{"compound": "LiInAs", "space_group": "P-3m1", "method": "PET-OMat-S (machine-learned potential)", "G_Hill [GPa]": 24.35, "isotropic Young's modulus in the Voigt–Reuss–Hill (VRH) scheme [GPa]": 60.25, "C11 [GPa]": 72.65, "C12 [GPa]": 17.92, "C13 [GPa]": 21.41, "C33 [GPa]": 77.73}
{"compound": "melt-quenched amorphous TiO (atomic ratio Ti:O = 33.3:66.7)", "system": "holes trapped by the film itself", "method": "DFT-HSE06", "remark": "this method failed its lab check; a learned potential made the glass", "std. dev. of the +2/+1 charge transition level (above VBM, over sites) [eV]": 0.16, "std. dev. of the +1/0 charge transition level (above VBM, over sites) [eV]": 0.08, "std. dev. of the +2/0 charge transition level (above VBM, over sites) [eV]": 0.09}